When Ba<sub>2</sub>Ag<sub>2</sub>CuMgF<sub>14</sub> (C2/c, #15) is calculated with r2SCAN, the cell volume V (80 atoms) is 1082 Å³.
We ran r2SCAN+rVV10 on C16H9ClO4 (P-1) and found that its unit cell volume (Z = 2) is 608.4 Å³.
When KMg<sub>4</sub>Sb<sub>3</sub> (P4/mmm, #123) is calculated with MS0, the volume of the unit cell is 247.0 Å³, the number of atoms in the cell is 8 and the volume per atom is 30.88 Å³.
When SrSnSb<sub>2</sub>O<sub>8</sub> (C2/m, #12) is calculated with SevenNet-l3i5 (machine-learned potential), the cell volume V (Z = 2) is 394.4 Å³ and the volume per atom is 16.44 Å³.
We ran PBEsol on ordered Cd<sub>0.5</sub>Zn<sub>0.5</sub>Se<sub>0.5</sub>Te<sub>0.5</sub> (P3m1, #156) and found that its unit cell volume (4 atoms) is 111.5 Å³.
We ran SevenNet-l3i5 (machine-learned potential) on γ-SnF2 (P41212) and found that its volume of the unit cell (Z = 4) is 229.3 Å³.
We ran optB88-vdW on Ir<sub>4</sub>As<sub>4</sub>TeSe<sub>3</sub> (R3, #146) and found that its volume of the unit cell (hexagonal axes) is 690.3 Å³ and its number of formula units Z is 3.
We ran LDA on Fe<sub>2</sub>Ni (P-3m1, #164) (remark: doubtful) and found that its unit cell volume (3 atoms) is 29.33 Å³ and its volume per atom is 9.777 Å³.
When CdSnSi2O7 (C2) is calculated with PBEsol, the volume of the conventional unit cell is 264.3 Å³ and the number of atoms in the cell is 22.
When CsYIn<sub>2</sub>Br<sub>3</sub>Cl<sub>3</sub> (P1, #1) is calculated with PBEsol, the unit cell volume is 360.9 Å³ and the number of formula units Z is 1.
We ran MACE-MPA-0 (machine-learned potential) on Zr<sub>2</sub>TaC<sub>2</sub>N (I4/mmm, #139) and found that its volume of the conventional unit cell is 146.7 Å³ and its number of formula units Z is 2.
We ran GFN1-xTB (tight binding) on Ga3ScO6 (R32) and found that its unit cell volume (hexagonal axes, 60 atoms) is 608.2 Å³ and its volume per atom is 10.14 Å³.